r²SCAN gives monoclinic vanadyl arsenate in No. 9 an As NQCC (absolute value) of 25.2 MHz and a highest-frequency As NQR line of 13.8 MHz.